compound & space group & system & theory & result \\
\hline
rhombohedral lithium niobite & R3m & hydrogen interstitial, at the chemical potential limit most favorable to the defect & r2SCAN with HSE06 band edges & formation energy ΔEf with the Fermi level at the center of the bandgap 2.96 eV \\
monoclinic MgSnAt4 & C2/m & sheet, number of layers: 1 & r2SCAN+D3(BJ) & cleavage energy 0.2 J m-2 \\
tetragonal ordered Sn0.125Si0.875 & P-4m2 & +1.2% (001) biaxial strain & PBE0 & calculated direct band gap 1.628 eV \\
SiO2(101) [I-42d] on top of GaF3(0001), lattice match 3 & - & - & r2SCAN+rVV10 & minimum interfacial distance 1.61 Å \\